Computed values

AlPd2Zr2Sb (space group I-42d, no. 122) / DFT (r2SCAN) / number of 5s electrons per antimony atom in filled states: 1.5 / centre of gravity of the occupied Sb 5s states with respect to the top of the valence band: -9.93 eV / number of 5p electrons per antimony atom in filled states: 3.7 / centre of gravity of the occupied Sb 5p states with respect to the top of the valence band: -3.22 eV